Computed values

NaNi2Si2 (sodium nickel silicide) (space group I4/mmm) | r2SCAN meta-GGA | cell volume V (10 atoms) 145.0 Å³
At5 Ca4 P1 (space group C2/m) | r2SCAN+rVV10 | conventional cell volume 743.8 Å³ | number of formula units Z 2
Cu2HgTiTe4 (copper mercury titanium telluride) (space group I-42m) | DFT-LDA | unit-cell volume 442.7 Å³ | number of formula units Z 2
Li2PtSb (lithium platinum antimonide) (space group F-43m) | r2SCAN meta-GGA | unit cell volume (Z = 4) 251.2 Å³ | volume per atom 15.70 Å³
Ag1 Cs5 Si3 Te9 (space group P213) | r2SCAN+rVV10 | cell volume V (72 atoms) 3097 Å³ | volume per atom 43.02 Å³
As1 Ga2 I1 (space group Cm) | rVV10 | cell volume V (24 atoms) 712.4 Å³ | volume per atom 29.68 Å³
Ba-Sr-Au compound BaSrAu3 (space group Amm2) | DFT (PBEsol) | volume of the unit cell 557.4 Å³ | number of atoms in the cell 20
Hf-Zr-Pd compound HfZrPd (space group Fmmm) | DFT (PBE) | unit cell volume 483.6 Å³ | number of atoms in the cell 24
Ge2 Ni6 Si2 Ti1 (space group Amm2) | HSE06 hybrid DFT | conventional cell volume 266.8 Å³ | number of atoms in the cell 22
brownmillerite Sr2In2O5 | PET-OMAD-S (machine-learned potential) | unit-cell volume (36 atoms) 556.3 Å³
Heusler Co2ZrSn (space group Fm-3m) | r2SCAN meta-GGA | unit cell volume 245.4 Å³ | number of formula units Z 4
Ge1 Te3 Y4 (space group I4/mmm) | r2SCAN+rVV10 | unit cell volume 450.7 Å³ | number of atoms in the cell 16
NaAg3HfTe4 (sodium silver hafnium telluride) (space group P-43m) | DFT (PBEsol) | unit-cell volume 281.2 Å³ | number of atoms in the cell 9
As1 In4 N3 (space group P-43m) | DFT (PBEsol) | volume of the conventional unit cell 145.7 Å³ | number of atoms in the cell 8
Hf4C2NCl2 (space group P-3m1) | r2SCAN+rVV10 | conventional cell volume (9 atoms) 134.8 Å³ | volume per atom 14.98 Å³
Li-Pd compound Li2Pd3 (space group R-3m) | r2SCAN meta-GGA | cell volume V (hexagonal axes, 15 atoms) 209.6 Å³ | volume per atom 13.97 Å³
Al1 Cu2 In1 O1 Se3 (space group P1) | r2SCAN meta-GGA | cell volume 158.6 Å³ | number of atoms in the cell 8
monoclinic zirconium dioxide (space group P21/c) | rigid-ion Morse (force field) | unit cell volume (Z = 4) 141.6 Å³ | volume per atom 11.80 Å³
ZnS (zinc sulphide) (space group P42/mnm) | HSE06 hybrid DFT | unit cell volume 167.9 Å³ | number of formula units Z 4
Mn-Au-Cu compound MnAu8Cu2 (space group C2/m) | r2SCAN meta-GGA | unit cell volume 358.8 Å³ | number of atoms in the cell 22
Ta2WB6 (tantalum tungsten boride) (space group R-3m) | WC | cell volume (hexagonal axes, 27 atoms) 242.3 Å³
MnF2 (manganese(II) fluoride) (space group Pnma) | r2SCAN+U | unit cell volume (Z = 4) 142.2 Å³
Mn4Ni3Sb4 (manganese nickel antimonide) (space group P-43m) | r2SCAN meta-GGA | unit-cell volume (11 atoms) 200.6 Å³
Cd2 S7 Se1 Zn6 (space group Cm) | PET-MAD-S 1.6 (machine-learned potential) | unit-cell volume (32 atoms) 683.6 Å³ | volume per atom 21.36 Å³